Calculated properties

We ran r2SCAN+U+rVV10 on KMnCrCl5 [C2/c] and found that its mean Bader basin volume (K) is 21.4 Å³, its mean Bader basin volume (Mn) is 14.0 Å³, its mean Bader basin volume (Cr) is 12.0 Å³ and its mean Bader basin volume (Cl) is 31.9 Å³.

When LiPuH2Cl8 [P-1, #2] is calculated with r2SCAN+rVV10, the mean Bader basin volume (Li) is 3.6 Å³, the mean Bader basin volume (Pu) is 16.5 Å³, the mean Bader basin volume (H) is 4.1 Å³ and the mean Bader basin volume (Cl) is 31.1 Å³.